First-principles data

crystal, space group, method, remark, "unit cell volume (hexagonal axes, 36 atoms) [Å³]"
ordered WS₁.₅Se₀.₅, R3m, GFN1-xTB (tight binding), doubtful: it relaxed to a cell whose proportions differ from the given one's by over 8%, 623.0